Computed values

With r²SCAN, we obtain for TiMnRuGa (F-43m) a N(E_F) of 0.45 per eV per atom.
Calculations on CuAlIBr3 (P1) with r2SCAN+rVV10 yield a ΔE_hull of 35 meV/atom, an atomisation energy per atom of 3.16 eV/atom, a crystal density of 4.22 g/cm³ and a SOC-corrected formation energy of -0.852 eV/atom.
Calculations on lanthanum rhodium germanide (LaRhGe) (P2_1/c) with r²SCAN yield a Ge-site V_zz of 3.20 ×10²¹ V/m², an EFG asymmetry parameter η at the Ge site of 0.60, an abs(C_Q) for Ge of 15.1 MHz and a highest-frequency Ge NQR line of 2.45 MHz.
Calculations on yttrium gallium silicide (Y3GaSi3) (Imm2) with r²SCAN yield a superconducting critical temperature T_c at μ* = 0.10 of 0.00 K and a superconducting critical temperature T_c at μ* = 0.16 of 0.00 K.